When WCrO4 (Pc) is calculated with r2SCAN+U, the volume per atom is 11 Å3/atom.
When the RbSmO2(10-14)/BP(110) heterointerface is calculated with r2SCAN+rVV10 with HSE06 band edges (remark: 4f levels left out), the band offset VBM(RbSmO2) − VBM(BP) is -0.0692 eV and the band offset CBM(RbSmO2) − CBM(BP) is 2.87 eV.
When YZn(110) deposited on LiPd(10-10) is calculated with r2SCAN+rVV10, the work of separation is 3.37 J/m², the minimum distance across the interface d_min is 2.62 Å and the Φ(YZn) − Φ(LiPd) is -0.80 eV.
We ran r²SCAN on SnNi6Si (P4/mmm) (remark: the magnetic order is undecided) and found that its maximum on-site magnetic moment is 0.13 μB, its magnetization is 0.04 T, its absolute DOS spin polarization at E_F is 56 % and its ferromagnetic stabilization energy relative to the lowest competing magnetic order is 3 meV per magnetic atom.